Calculated properties

According to r²SCAN, Sr4Pt2Zn3 in C2/m has a stiffness matrix element C11 of 57.1 GPa, a stiffness matrix element C12 of 28.3 GPa, a stiffness matrix element C13 of 21.6 GPa, a stiffness matrix element C22 of 70.3 GPa, a stiffness matrix element C23 of 19.6 GPa and a stiffness matrix element C33 of 47.6 GPa.

According to r²SCAN, Au5 Ba2 Zn5 in Amm2 has a stiffness matrix element C44 of 19.1 GPa, a stiffness matrix element C55 of 26.7 GPa and a stiffness matrix element C66 of 25.0 GPa.

At the r²SCAN+rVV10 level, tin(II) chloride fluoride (SnClF) in Pnma shows a stiffness matrix element C44 of 12.7 GPa, a stiffness matrix element C55 of 4.8 GPa and a stiffness matrix element C66 of 17.1 GPa.

According to r²SCAN+U, Cr1 F8 In2 Sr1 in P-1 has a stiffness matrix element C45 of 0.8 GPa, a stiffness matrix element C46 of 10.2 GPa and a stiffness matrix element C56 of 4.5 GPa.

According to r²SCAN+rVV10, C9H9N3O4 in P-1 has a stiffness matrix element C11 of 19.4 GPa, a stiffness matrix element C12 of 8.5 GPa, a stiffness matrix element C13 of 8.4 GPa, a stiffness matrix element C22 of 32.8 GPa, a stiffness matrix element C23 of 16.2 GPa and a stiffness matrix element C33 of 36.8 GPa.

At the r²SCAN level, Ag1 Sn1 Zn1 Zr1 in Pmmm shows a stiffness matrix element C11 of 172 GPa, a stiffness matrix element C12 of 89.0 GPa, a stiffness matrix element C13 of 67.2 GPa, a stiffness matrix element C22 of 172 GPa, a stiffness matrix element C23 of 71.4 GPa and a stiffness matrix element C33 of 147 GPa.

At the r²SCAN level, Ag1 Au1 Ba1 Ca1 in Amm2 shows a stiffness matrix element C11 of 54.9 GPa, a stiffness matrix element C12 of 28.2 GPa, a stiffness matrix element C13 of 29.1 GPa, a stiffness matrix element C22 of 46.4 GPa, a stiffness matrix element C23 of 22.2 GPa and a stiffness matrix element C33 of 48.4 GPa.

At the r²SCAN level, ScCoGa2 in Cmcm shows a stiffness matrix element C11 of 204 GPa, a stiffness matrix element C12 of 73.6 GPa, a stiffness matrix element C13 of 120 GPa, a stiffness matrix element C22 of 180 GPa, a stiffness matrix element C23 of 78.4 GPa and a stiffness matrix element C33 of 160 GPa.

At the r²SCAN+rVV10 level, LaPSe4 in P21/m shows a stiffness matrix element C44 of 5.0 GPa, a stiffness matrix element C55 of 13.1 GPa, a stiffness matrix element C66 of 4.8 GPa, a stiffness matrix element C15 of 6.0 GPa, a stiffness matrix element C25 of -1.0 GPa and a stiffness matrix element C35 of 1.0 GPa.

At the r²SCAN level, Ag1 Ba1 F4 in C2/c shows a stiffness matrix element C46 of 0.3 GPa.

At the r²SCAN level, B5 O12 Sc3 in Pmna shows a stiffness matrix element C44 of 83.0 GPa, a stiffness matrix element C55 of 145 GPa and a stiffness matrix element C66 of 92.3 GPa.

At the r²SCAN level, B4 Nd2 Ni5 in C2/m shows a stiffness matrix element C44 of 68.8 GPa, a stiffness matrix element C55 of 50.7 GPa, a stiffness matrix element C66 of 113 GPa, a stiffness matrix element C15 of 23.5 GPa, a stiffness matrix element C25 of -9.8 GPa and a stiffness matrix element C35 of 1.6 GPa.

At the r²SCAN+rVV10 level, Na3BiO(OH)4·2H2O in P-1 shows a stiffness matrix element C11 of 76.8 GPa, a stiffness matrix element C12 of 29.2 GPa, a stiffness matrix element C13 of 14.7 GPa, a stiffness matrix element C22 of 79.9 GPa, a stiffness matrix element C23 of 14.0 GPa and a stiffness matrix element C33 of 50.6 GPa.

According to r²SCAN, Fe2Pd8Sb in C2/m has a stiffness matrix element C44 of 63.5 GPa, a stiffness matrix element C55 of 29.7 GPa, a stiffness matrix element C66 of 65.9 GPa, a stiffness matrix element C15 of -19.6 GPa, a stiffness matrix element C25 of 3.1 GPa and a stiffness matrix element C35 of 11.4 GPa.

According to r²SCAN+rVV10, Bi2 Sn5 Y3 in Cmmm has a stiffness matrix element C44 of 28.1 GPa, a stiffness matrix element C55 of 50.0 GPa and a stiffness matrix element C66 of 28.8 GPa.

At the r²SCAN+rVV10 and r²SCAN level, Ba2InGaS5 in Cmc21 shows a stiffness matrix element C11 of 93.6 GPa, a stiffness matrix element C12 of 39.5 GPa, a stiffness matrix element C13 of 28.6 GPa, a stiffness matrix element C22 of 55.2 GPa, a stiffness matrix element C23 of 45.0 GPa and a stiffness matrix element C33 of 63.7 GPa.